CaHf2Zn9 in R-3m; r2SCAN; N(E_F) with SOC: 0.44 per eV per atom; cohesive energy per atom with spin-orbit coupling (SOC): 2.55 eV per atom
potassium metavanadate(1 2 0) surface in #57, terminated by O over O and O, from the bulk band edges; r2SCAN; VBM depth below vacuum: 7.7 eV
Rh₂ZnAl₈ in #12; r2SCAN (remark: metallic, and in good metals electrons carry most of the heat); K/μ: 1.97; v_l: 6.56 km s⁻¹; sound velocity v_T (shear mode): 3.61 km s⁻¹; average sound velocity: 4.02 km s⁻¹; Debye temperature θ_D: 483 K; minimum lattice thermal conductivity: 1.2 W/m·K
silver orthotellurate in #148; HSE06; ε_inf: 5.24; RI: 2.29; double refraction: 0.029; reflectivity below the band gap: 0.154; electronic polarizability volume: 26.0 Å³ per formula unit
KNdGeS₄ in #4; r²SCAN+rVV10; abs(C_Q) for Ge: 14.4 MHz; highest-frequency Ge NQR line: 2.33 MHz
CaFeF₅ in #14; r²SCAN+U shifted to the HSE06 gap; n(0): 1.48; ε_inf: 2.19; RI at 589 nm: 1.50; optical birefringence (λ → ∞): 0.021; optical anisotropy Δn (589 nm): 0.024; Abbe number V_d: 48
Ba₈Rh₃Se in #166; r²SCAN+rVV10; rigidity modulus: 6.7 GPa; Young modulus: 17.3 GPa; negative ratio of transverse to axial strain: 0.28; calculated density: 4.73 g/cc; B: 11.2 GPa; universal anisotropy: 1.7
Rb₂Li₅B₇O₁₄ in #40; r2SCAN (remark: signs depend on the cell's orientation); electro-optic coefficient r23: 0.63 pm/V; electro-optic coefficient r42: 0.40 pm/V; electro-optic coefficient r13: 0.33 pm/V; electro-optic coefficient r33: -0.22 pm/V; electro-optic coefficient r51: 0.03 pm/V